Computed values

Hf2Ta3Ru (P63/mmc) by r2SCAN -> ε_2 at 0.5 eV excluding the intraband (Drude) term 65, ε_2 at 0.75 eV excluding the intraband (Drude) term 55, ε_2 at 1 eV excluding the intraband (Drude) term 46, ε_2 at 1.25 eV excluding the intraband (Drude) term 49, ε_2 at 1.5 eV excluding the intraband (Drude) term 39, ε_2 at 2 eV excluding the intraband (Drude) term 33
Sc3AlC4 (Immm) by r2SCAN -> ε_2 at 0.5 eV excluding the intraband (Drude) term 21, ε_2 at 0.75 eV excluding the intraband (Drude) term 22, ε_2 at 1 eV excluding the intraband (Drude) term 24, ε_2 at 1.25 eV excluding the intraband (Drude) term 17, ε_2 at 1.5 eV excluding the intraband (Drude) term 12, ε_2 at 2 eV excluding the intraband (Drude) term 10